Simulation summary

WC-type TaAs by r²SCAN, for the best-conducting or the mean polarisation (remark: above a zero of ε1 at 0.34 eV that is too damped to count) -> lowest plasmon energy for the electric field along the most conductive direction or averaged over directions 21.17 eV